ordered Rb0.5K0.5Te (#189) by r²SCAN+rVV10 => conduction-band effective mass 0.30 m_0
Li2FeV(P2O7)2 (#1) by r²SCAN+U => conduction-band effective mass 48.00 m_0
Na2LiTlCl4 (#63) by r²SCAN+rVV10 => conduction-band effective mass 1.20 m_0
BaCa2I5Br (#8) by PBEsol (remark: doubtful) => conduction-band effective mass 0.70 m_0